Calculated properties

Crystal & Symmetry & Theory & Result & experiment \\
\hline
PdF2 & P21/c & r2SCAN+rVV10 & energy above the convex hull 77 meV/atom; cohesive energy 3.42 eV atom⁻¹; ρ_calc 5.74 g/cc & PdF2 (phase not stated): cohesive energy 3.46 eV per atom (heats of formation); PdF2 (tetragonal, P42/mnm): density 5.8 g/cm³ \\
KCa2(HPO4)(H2PO4)3·2H2O & P1, #1 & r2SCAN & energy above the convex hull 1 meV/atom; cohesive energy 4.63 eV atom⁻¹; ρ_calc 2.37 g/cc & - \\
Cs3K2TcO6 & C2/m & r2SCAN & energy above the convex hull 26 meV/atom; cohesive energy 3.88 eV atom⁻¹; ρ_calc 4.80 g/cc & - \\
Tl2CaHgF6 & P-1 & r2SCAN & energy above the convex hull 43 meV/atom; cohesive energy 3.69 eV atom⁻¹; ρ_calc 7.17 g/cc; formation energy E_f calculated with spin–orbit coupling (SOC) -2.447 eV atom⁻¹ & - \\
Cu3(TeO3)Cl3 & P-1 & r2SCAN & energy above the convex hull 0.0 meV/atom; cohesive energy 3.48 eV atom⁻¹; ρ_calc 4.45 g/cc; formation energy E_f calculated with spin–orbit coupling (SOC) -0.835 eV atom⁻¹ & - \\
Ca5Co2Sc2O12 & C2, #5 & r2SCAN+U & energy above the convex hull 71 meV/atom; ρ_calc 3.90 g/cc & - \\
KCa2Cd2Sb3 & Pnma, #62 & r2SCAN+rVV10 & energy above the convex hull 0.0 meV/atom; cohesive energy 2.85 eV atom⁻¹; ρ_calc 5.05 g/cc; formation energy E_f calculated with spin–orbit coupling (SOC) -0.803 eV atom⁻¹ & - \\
TlAgBaCl6 & P312, #149 & r2SCAN+rVV10 & energy above the convex hull 51 meV/atom; cohesive energy 3.26 eV atom⁻¹; ρ_calc 4.12 g/cc; formation energy E_f calculated with spin–orbit coupling (SOC) -1.517 eV atom⁻¹ & - \\
KSn(CO3)(PO4) & P21, #4 & r2SCAN & energy above the convex hull 15 meV/atom; cohesive energy 5.19 eV atom⁻¹; ρ_calc 3.33 g/cc; formation energy E_f calculated with spin–orbit coupling (SOC) -2.010 eV atom⁻¹ & - \\
RbCaBrCl2 & P4/mmm & r2SCAN+rVV10 & energy above the convex hull 29 meV/atom; cohesive energy 3.90 eV atom⁻¹; ρ_calc 2.86 g/cc & - \\
KAlPH & P63mc, #186 & r2SCAN & energy above the convex hull 0.0 meV/atom; cohesive energy 3.17 eV atom⁻¹; ρ_calc 2.01 g/cc & - \\
Mg(H2PO2)2·6H2O & P42/nmc, #137 & r2SCAN+rVV10 & energy above the convex hull 34 meV/atom; cohesive energy 3.83 eV atom⁻¹; ρ_calc 1.65 g/cc & Mg(H2PO2)2(H2O)6 (cubic): density 1.59 g/cm³ \\